Calculated properties

Formula  Symmetry  Functional  net spin moment [Bohr magnetons per atom]
trigonal Li2BaAu  P-3m1  r2SCAN  0.00